Computed values

With r2SCAN meta-GGA, we obtain for HfPdZnIn (F-43m, no. 216) a mean imaginary dielectric constant ε₂ due to interband transitions at wavelengths of 800 to 2500 nm of 16.
With r2SCAN meta-GGA, we obtain for Sc3Te (P4/mmm, no. 123) a mean imaginary dielectric constant ε₂ due to interband transitions at wavelengths of 800 to 2500 nm of 21.
With r2SCAN meta-GGA, we obtain for TiTa3N4 (Pm-3m) a mean imaginary dielectric constant ε₂ due to interband transitions at wavelengths of 800 to 2500 nm of 9.7.
With r²SCAN+rVV10, we obtain for La4IrNSe2 (P2/m, no. 10) a mean imaginary dielectric constant ε₂ due to interband transitions at wavelengths of 800 to 2500 nm of 8.5.
With r2SCAN meta-GGA, we obtain for La3Rh2Ir7 (R-3m) a mean imaginary dielectric constant ε₂ due to interband transitions at wavelengths of 800 to 2500 nm of 54.
With r²SCAN+rVV10, we obtain for SrPdAgSb2 (I-4m2) a mean imaginary dielectric constant ε₂ due to interband transitions at wavelengths of 800 to 2500 nm of 17.
Calculations on MnPt5 (Cmmm, no. 65) with r2SCAN meta-GGA yield a mean imaginary dielectric constant ε₂ due to interband transitions at wavelengths of 800 to 2500 nm of 66.
With r2SCAN meta-GGA, we obtain for Sr2Ca6Ir (Fm-3m) a mean imaginary dielectric constant ε₂ due to interband transitions at wavelengths of 800 to 2500 nm of 26.
With r2SCAN meta-GGA, we obtain for Ca3GaAlSn2 (Imm2, no. 44) a mean imaginary dielectric constant ε₂ due to interband transitions at wavelengths of 800 to 2500 nm of 8.8.
With r2SCAN meta-GGA, we obtain for FeIr4CuGa2 (P4/mmm, no. 123) a mean imaginary dielectric constant ε₂ due to interband transitions at wavelengths of 800 to 2500 nm of 20.
Calculations on ScAlSi2 (I-4m2, no. 119) with r2SCAN meta-GGA yield a mean imaginary dielectric constant ε₂ due to interband transitions at wavelengths of 800 to 2500 nm of 43.
With r2SCAN meta-GGA, we obtain for MgHf5Ru6 (Immm, no. 71) a mean imaginary dielectric constant ε₂ due to interband transitions at wavelengths of 800 to 2500 nm of 16.
Calculations on Li2ZnSn2 (I41/amd, no. 141) with r2SCAN meta-GGA yield a mean imaginary dielectric constant ε₂ due to interband transitions at wavelengths of 800 to 2500 nm of 17.
Calculations on TiRuRh6 (P4/mmm, no. 123) with r2SCAN meta-GGA yield a mean imaginary dielectric constant ε₂ due to interband transitions at wavelengths of 800 to 2500 nm of 85.
With r2SCAN meta-GGA, we obtain for Sr2Pd6SiSb (C2/m, no. 12) a mean imaginary dielectric constant ε₂ due to interband transitions at wavelengths of 800 to 2500 nm of 25.
With r2SCAN meta-GGA, we obtain for VIr4Ga3 (I4/mmm, no. 139) a mean imaginary dielectric constant ε₂ due to interband transitions at wavelengths of 800 to 2500 nm of 41.
With r2SCAN meta-GGA, we obtain for ZrAuIn2 (P4/mmm) a mean imaginary dielectric constant ε₂ due to interband transitions at wavelengths of 800 to 2500 nm of 21.
Calculations on Zr3Ni2Si4 (C2/m) with r2SCAN meta-GGA yield a mean imaginary dielectric constant ε₂ due to interband transitions at wavelengths of 800 to 2500 nm of 35.
Calculations on Mn2Au (I4/mmm) with r2SCAN meta-GGA yield a mean imaginary dielectric constant ε₂ due to interband transitions at wavelengths of 800 to 2500 nm of 10.
Calculations on Sc5GeTe4 (I4/m, no. 87) with r2SCAN meta-GGA yield a mean imaginary dielectric constant ε₂ due to interband transitions at wavelengths of 800 to 2500 nm of 7.3.
With r²SCAN+rVV10, we obtain for AgSb4Se7 (P-3m1, no. 164) a mean imaginary dielectric constant ε₂ due to interband transitions at wavelengths of 800 to 2500 nm of 12.
With r2SCAN meta-GGA, we obtain for Pd2CuZn (P4/mmm, no. 123) a mean imaginary dielectric constant ε₂ due to interband transitions at wavelengths of 800 to 2500 nm of 28.
With r2SCAN meta-GGA, we obtain for LiMgGa4 (P-6m2, no. 187) a mean imaginary dielectric constant ε₂ due to interband transitions at wavelengths of 800 to 2500 nm of 12.
With r2SCAN meta-GGA, we obtain for HfPdCuAl (P-6m2, no. 187) a mean imaginary dielectric constant ε₂ due to interband transitions at wavelengths of 800 to 2500 nm of 29.